Calculated properties

When CaAuAl (P-62m, No. 189) is calculated with DFT-r2SCAN, the modulus of the aluminum nuclear quadrupole coupling e²Qq/h is 1.96 MHz and the highest pure quadrupole resonance frequency of aluminum is 0.581 MHz. When Ti2Rh5Sn (Pbam, No. 55) is calculated with DFT-r2SCAN, the modulus of rigidity is 107 GPa, the elastic modulus is 276 GPa, the Poisson's coefficient ν is 0.29, the density ρ is 10.3 g/cm³, the bulk modulus (K) is 216 GPa and the universal elastic anisotropy index is 0.38. When Li3Co3MnO8 (C2/m, No. 12) is calculated with r2SCAN+U, the E_hull is 37 meV per atom and the density ρ is 4.88 g/cm³. When PtBiTe (Pmn21, No. 31) (+2.4% uniaxial strain along [001]) is calculated with MS2, the mean density of states in a window of roughly ±0.2 eV centred on EF is 0.539 states/eV per atom. When RuNi3Si8 (Pm-3m, No. 221) (+2.4% biaxial strain in the (001) plane, other dimensions held) is calculated with DFT-PBEsol (remark: doubtful), the strain energy is 16.43 meV per atom. We ran r2SCAN with HSE06 band edges on nitrogen on the lead site in Ca2Pb (#62) (under the most favorable growth conditions for the defect) and found that its defect formation enthalpy with the Fermi energy at midgap is 1.81 eV. When electrons in Mg4Se3S (Pm-3m) is calculated with HSE06 with spin–orbit coupling, the (PF/τ)_max (300 K) is 4.8 ×10¹⁰ W/(m K² s), the (PF/τ)_max (600 K) is 16 ×10¹⁰ W/(m K² s) and the (PF/τ)_max (900 K) is 32 ×10¹⁰ W/(m K² s). We ran r2SCAN+rVV10 on Na4HgSe3 (Cc, No. 9) and found that its Hg 5d electron count per atom (filled states) is 9.9, its occupied Hg 5d band center relative to the valence band maximum is -6.29 eV, its Se 4p electron count per atom (filled states) is 5.2 and its occupied Se 4p band center relative to the valence band maximum is -1.16 eV. When Li incorporated on the Cd sublattice (Li_{Cd}) in ordered Mg0.4Cd0.2Zn0.4Te (I-4m2, No. 119) is calculated with r2SCAN+rVV10 with HSE06 band edges (remark: further charges may be stable), the transition level ε(-1/0) measured from the VBM is 0.22 eV and the transition level ε(-1/0) measured down from the CBM is 2.11 eV. When Ag2GaBSe4 (I-4, No. 82) is calculated with PBEsol+D3, the theoretical Eg is 1.08 eV. We ran r2SCAN+rVV10 on C16H24Cl2N2O4 (P-1, No. 2) and found that its N 2p electron count per atom (filled states) is 3.5, its occupied N 2p band center relative to the valence band maximum is -7.89 eV, its Cl 3p electron count per atom (filled states) is 5.1 and its occupied Cl 3p band center relative to the valence band maximum is -3.75 eV. We ran r2SCAN+rVV10 on BaPtCl6 (R-3m, No. 166) and found that its cell volume per atom is 25.3 Å³/atom.